Q: What does PET-OMat-S (machine-learned potential) give for MgTi (P$\bar{6}$m2)?
A: The unit-cell volume is 38.13 Å³ and the number of formula units Z is 1.

Q: What does PET-OMAD-S (machine-learned potential) give for Ge$_{5}$Si$_{3}$W$_{4}$ (Imm2)?
A: The cell volume V is 343.9 Å³ and the number of formula units Z is 2.

Q: What does MACE-MPA-0 (machine-learned potential) give for Co$_{4}$GaInY$_{4}$ (C2)?
A: The conventional cell volume is 385.9 Å³ and the number of atoms in the cell is 20.

Q: What does r²SCAN give for C$_{2}$CaN$_{2}$Se$_{2}$ (C2/c)?
A: The cell volume is 529.7 Å³ and the number of atoms in the cell is 28.

Q: What does r2SCAN+rVV10 give for SrTe (I$\bar{4}$3m)?
A: The unit cell volume is 537.3 Å³ and the number of formula units Z is 8.

Q: What does GGA-PBEsol give for Be6CdHgSe8 (F-43m)?
A: The unit-cell volume is 1254 Å³, the number of atoms in the cell is 64 and the volume per atom is 19.59 Å³.

Task: estimate the GGA-PBEsol result for Y2ScGaN4 (C2/m).
Answer: unit cell volume 197.8 Å³ and number of atoms in the cell 16

Task: estimate the SCAN+rVV10 result for YAg4Al (F-43m).
Answer: cell volume (24 atoms) 453.0 Å³

Task: estimate the r2SCAN+rVV10 result for Ni$_{2}$TiZn (P4/mmm).
Answer: conventional cell volume (Z = 1) 49.46 Å³

Task: estimate the r2SCANh result for Si$_{3}$U (Pm$\bar{3}$m).
Answer: unit-cell volume 65.20 Å³ and number of atoms in the cell 4

Q: What does MS-PBEl give for AuCdIn (F$\bar{4}$3m)?
A: The volume of the conventional unit cell is 275.5 Å³ and the number of atoms in the cell is 12.

Task: estimate the r²SCAN result for Mn$_{2}$Nb (P6$_{3}$/mmc).
Answer: cell volume (Z = 4) 176.6 Å³

Task: estimate the GGA-PBEsol result for Ta2Pd (Fmmm).
Answer: unit cell volume 197.3 Å³, number of formula units Z 4 and volume per atom 16.44 Å³

Q: What does r2SCAN+rVV10 give for CeAuI5 (C2/c)?
A: The unit cell volume (Z = 4) is 1172 Å³ and the volume per atom is 41.84 Å³.

Q: What does OFR2 give for ZrCo2Zn (Fm-3m)?
A: The unit cell volume (16 atoms) is 210.9 Å³.

Q: What does r²SCAN give for Hf2CrFeGe2 (P21/m)?
A: The unit cell volume (Z = 2) is 194.4 Å³.

Q: What does GGA-PBE give for rutile GeO$_{2}$ (P4$_{2}$/mnm)?
A: The unit cell volume is 58.52 Å³, the number of formula units Z is 2 and the volume per atom is 9.754 Å³.

Q: What does r2SCAN+rVV10 give for Ba3AlS4Br (Pnma)?
A: The cell volume V is 1007 Å³, the number of formula units Z is 4 and the volume per atom is 27.97 Å³.

Task: estimate the LDA result for Al$_{6}$Cu$_{5}$Ru (Cmmm).
Answer: unit-cell volume 302.6 Å³, number of formula units Z 2 and volume per atom 12.61 Å³

Q: What does HISS give for Cd2ZnSeTe2 (I-4m2)?
A: The unit cell volume is 365.9 Å³, the number of formula units Z is 2 and the volume per atom is 30.49 Å³.

Q: What does GGA-PBEsol give for AlW (P6$_{3}$/mmc)?
A: The volume of the conventional unit cell is 61.16 Å³ and the number of atoms in the cell is 4.

Q: What does r²SCAN give for AlAsO4 (R32)?
A: The unit cell volume (hexagonal axes) is 626.8 Å³ and the number of formula units Z is 6.

Task: estimate the r²SCAN result for AlB3N3As (R3m).
Answer: unit cell volume (hexagonal axes, Z = 3) 213.8 Å³

Task: estimate the BEEF-vdW result for AlAs$_{4}$Ga$_{3}$ (Pmm2).
Answer: cell volume 191.9 Å³, number of formula units Z 1 and volume per atom 23.99 Å³

Task: estimate the rev-vdW-DF2 result for Cl$_{4}$NReTl$_{2}$ (P4mm).
Answer: unit cell volume 213.9 Å³, number of atoms in the cell 8 and volume per atom 26.74 Å³

Task: estimate the HSE12s result for AlNb$_{2}$W$_{3}$ (R$\bar{3}$m).
Answer: volume of the conventional unit cell (hexagonal axes) 300.8 Å³, number of atoms in the cell 18 and volume per atom 16.71 Å³

Task: estimate the PET-OMat-S (machine-learned potential) result for Y3Pd3Al2Cd (Amm2).
Answer: unit cell volume 372.8 Å³ and number of atoms in the cell 18

Q: What does LDA give for MgGaBi (F-43m)?
A: The conventional cell volume (12 atoms) is 303.6 Å³ and the volume per atom is 25.30 Å³.

Q: What does GGA-PBEsol give for tetragonal AgInSe$_{2}$?
A: The cell volume V is 436.9 Å³ and the number of formula units Z is 4.

Task: estimate the GGA-PBEsol result for Au$_{4}$BiIn$_{4}$Sb$_{3}$ (P$\bar{4}$3m).
Answer: volume of the unit cell 299.5 Å³ and number of atoms in the cell 12

Q: What does MACE-MPA-0 (machine-learned potential) give for Ge$_{2}$PbSn (P$\bar{4}$m2)?
A: The volume of the unit cell is 121.3 Å³ and the number of formula units Z is 1.

Q: What does r2SCAN+U give for MoO$_{7}$Si$_{2}$ (Pnnm)?
A: The volume of the unit cell is 626.4 Å³ and the number of atoms in the cell is 40.